Simulation summary

* CdHg$_{3}$S$_{4}$ (space group P$\bar{4}$3m): Stillinger-Weber (force field) unit cell volume 200.4 Å³, number of formula units Z 1
* LaCuO3 (space group R-3c): DFT-PBEsol conventional cell volume (hexagonal axes, 30 atoms) 339.0 Å³, volume per atom 11.30 Å³
* LaGa$_{2}$ (space group P6/mmm): DFT-PBEsol volume of the unit cell 69.26 Å³, number of atoms in the cell 3
* BaSr$_{3}$Zn$_{8}$Al$_{2}$Sn$_{6}$ (space group Fmm2): DFT-HSE06 unit cell volume 1913 Å³, number of atoms in the cell 80
* Ba$_{3}$LaSr$_{4}$Zn$_{2}$ (space group Amm2): SevenNet-l3i5 (machine-learned potential) unit cell volume (Z = 2) 928.5 Å³
* CoNi$_{7}$ (space group P4/mmm): DFT-PBE volume of the unit cell (8 atoms) 87.12 Å³
* FeZnGe$_{2}$O$_{6}$ (space group R3): PET-OMat-S (machine-learned potential) conventional cell volume (hexagonal axes) 314.1 Å³, number of atoms in the cell 30, volume per atom 10.47 Å³
* half-Heusler HfCoBi (space group F$\bar{4}$3m): DFT-r2SCAN volume of the unit cell (Z = 4) 232.7 Å³
* MgNi$_{4}$Zn$_{3}$ (space group P4/mmm): DFT-PBEsol cell volume 95.17 Å³, number of atoms in the cell 8
* yttrium tantalate (space group P4/nbm): MACE-MPA-0+D3(BJ) (machine-learned potential) cell volume (12 atoms) 147.4 Å³, volume per atom 12.28 Å³
* MgCr$_{3}$O$_{6}$ (space group R3): DFT-r2SCAN unit cell volume (hexagonal axes, 30 atoms) 288.6 Å³
* AlMo$_{3}$Si$_{2}$ON$_{8}$H$_{3}$ (space group Cm): r2SCAN+rVV10 volume of the conventional unit cell 341.6 Å³, number of formula units Z 2
* BaMnSb (space group P4/nmm): SevenNet-0 (machine-learned potential) (remark: not the ground state) unit cell volume (Z = 2) 183.2 Å³
* Ru2ZnB2 (space group I41/amd): DFT-r2SCAN unit cell volume (20 atoms) 210.8 Å³, volume per atom 10.54 Å³
* vanadium sesquioxide (space group C2/c): r2SCAN+U volume of the unit cell (20 atoms) 202.8 Å³, volume per atom 10.14 Å³
* KGa$_{3}$ (space group I$\bar{4}$m2): r2SCAN+rVV10 cell volume V (24 atoms) 561.8 Å³
* Ca8MgCd3As4Te6 (space group P-3m1): r2SCAN+rVV10 unit cell volume 1235 Å³, number of formula units Z 2
* HgCd$_{2}$F$_{6}$ (space group P$\bar{3}$m1): DFT-HSE06 volume of the conventional unit cell 122.6 Å³, number of atoms in the cell 9
* Sc3Pd2Pt (space group P4/mmm): DFT-PBEsol unit-cell volume 104.3 Å³, number of atoms in the cell 6
* LaRu$_{3}$Si$_{2}$ (space group P6/mmm): DFT-PBEsol cell volume V (6 atoms) 98.00 Å³
* Y$_{3}$NbO$_{7}$ (space group C222$_{1}$): MACE-MPA-0+D3(BJ) (machine-learned potential) unit cell volume (Z = 4) 593.7 Å³
* tetradymite-type Bi$_{2}$Te$_{2}$Se (space group R$\bar{3}$m): vdW-DF2 cell volume (hexagonal axes, 15 atoms) 573.1 Å³
* Mg2SnGeO6 (space group Cm): DFT-PBEsol unit cell volume 237.3 Å³, number of atoms in the cell 20, volume per atom 11.86 Å³
* ZnAl2HfN4 (space group I-42m): DFT-PBEsol conventional cell volume (16 atoms) 188.8 Å³
* NiFe (space group R$\bar{3}$m): DFT-PBE conventional cell volume (hexagonal axes) 67.86 Å³, number of atoms in the cell 6
* Mg3In2B2 (space group R-3m): DFT-r2SCAN unit-cell volume (hexagonal axes) 352.8 Å³, number of atoms in the cell 21
* cerium tantalate (space group P2/c): DFT-PBE unit cell volume (12 atoms) 164.5 Å³
* RbBrF (space group Fmmm): DFT-HSE06 volume of the unit cell (24 atoms) 661.2 Å³
* LuCuS$_{2}$ (space group P3m1): SevenNet-0+D3(BJ) (machine-learned potential) unit cell volume 75.44 Å³, number of formula units Z 1
* Ti$_{2}$Bi (space group I4/mmm): DFT-r2SCAN unit cell volume 258.6 Å³, number of atoms in the cell 12
* Fe$_{2}$VSe$_{4}$ (space group Cm): DFT-r2SCAN unit cell volume 269.4 Å³, number of formula units Z 2
* AgMoO$_{2}$(PO$_{4}$) (space group P2$_{1}$/c): DFT-r2SCAN unit cell volume 914.4 Å³, number of formula units Z 8